r2SCAN+rVV10 gives AgCoP$_{2}$S$_{6}$ (C2) an energy barrier for interlayer sliding of 1.38 meV/Å^2.

r2SCAN+rVV10 predicts that NiAu$_{2}$F$_{12}$ (R$\bar{3}$) has an energy barrier for interlayer sliding of 1.56 meV/Å^2 and an energy barrier for interlayer sliding at the more resistant gap if two exist of 1.56 meV/Å^2.

r2SCAN+rVV10 predicts that TiNbSe5 (P-1) has an energy barrier for interlayer sliding of 4.29 meV/Å^2 and an energy barrier for interlayer sliding at the more resistant gap if two exist of 4.29 meV/Å^2.

r2SCAN+U+rVV10 predicts that VF4 (C2/c) has an energy barrier for interlayer sliding of 1.08 meV/Å^2 and an energy barrier for interlayer sliding at the more resistant gap if two exist of 1.08 meV/Å^2.